DFT results

r²SCAN+rVV10 predicts that Na2HPO3·5H2O (space group Pmn2_1) has an rms displacement of Na along the a axis at 298 K of 0.147 Å, an rms displacement of Na along the b axis at 298 K of 0.143 Å, a root mean square atomic displacement (Na, ∥ c, 298 K) of 0.163 Å, an rms displacement of H along the a axis at 298 K of 0.198 Å, an rms displacement of H along the b axis at 298 K of 0.179 Å and a root mean square atomic displacement (H, ∥ c, 298 K) of 0.185 Å.
r2SCAN predicts that ordered Sr0.5Ca0.5AgAs (space group P-3m1) has a root mean square atomic displacement (Sr, ∥ c, 298 K) of 0.097 Å, a u_rms,⊥c(Sr, 298 K) of 0.108 Å, a root mean square atomic displacement (Ca, ∥ c, 298 K) of 0.101 Å, a u_rms,⊥c(Ca, 298 K) of 0.119 Å, a root mean square atomic displacement (Ag, ∥ c, 298 K) of 0.151 Å and a u_rms,⊥c(Ag, 298 K) of 0.103 Å.
r2SCAN predicts that DyIrSi (space group Pnma) has an rms displacement of Dy along the a axis at 298 K of 0.070 Å, an rms displacement of Dy along the b axis at 298 K of 0.071 Å, a root mean square atomic displacement (Dy, ∥ c, 298 K) of 0.069 Å, an rms displacement of Ir along the a axis at 298 K of 0.066 Å, an rms displacement of Ir along the b axis at 298 K of 0.065 Å and a root mean square atomic displacement (Ir, ∥ c, 298 K) of 0.069 Å.
r2SCAN predicts that infinite-layer CuO2Sr has a root mean square atomic displacement (Sr, ∥ c, 298 K) of 0.071 Å, a u_rms,⊥c(Sr, 298 K) of 0.072 Å, a root mean square atomic displacement (Cu, ∥ c, 298 K) of 0.084 Å, a u_rms,⊥c(Cu, 298 K) of 0.061 Å, a root mean square atomic displacement (O, ∥ c, 298 K) of 0.098 Å and a u_rms,⊥c(O, 298 K) of 0.075 Å.
r2SCAN gives open-framework Si (Si24) (space group Cmcm) an rms displacement of Si along the a axis at 298 K of 0.081 Å, an rms displacement of Si along the b axis at 298 K of 0.077 Å and a root mean square atomic displacement (Si, ∥ c, 298 K) of 0.081 Å.
r2SCAN predicts that SrTiTeO6 (space group P-31c) has a root mean square atomic displacement (Sr, ∥ c, 298 K) of 0.076 Å, a u_rms,⊥c(Sr, 298 K) of 0.098 Å, a root mean square atomic displacement (Ti, ∥ c, 298 K) of 0.104 Å, a u_rms,⊥c(Ti, 298 K) of 0.070 Å, a root mean square atomic displacement (Te, ∥ c, 298 K) of 0.077 Å and a u_rms,⊥c(Te, 298 K) of 0.065 Å.
r2SCAN predicts that CGeV3 (space group Cmcm) has an rms displacement of C along the a axis at 298 K of 0.062 Å, an rms displacement of C along the b axis at 298 K of 0.066 Å and a root mean square atomic displacement (C, ∥ c, 298 K) of 0.063 Å.
r²SCAN+rVV10 predicts that Ba2MgP2 (space group Cmc21) has an rms displacement of Ba along the a axis at 298 K of 0.101 Å, an rms displacement of Ba along the b axis at 298 K of 0.107 Å, a root mean square atomic displacement (Ba, ∥ c, 298 K) of 0.105 Å, an rms displacement of Mg along the a axis at 298 K of 0.095 Å, an rms displacement of Mg along the b axis at 298 K of 0.108 Å and a root mean square atomic displacement (Mg, ∥ c, 298 K) of 0.115 Å.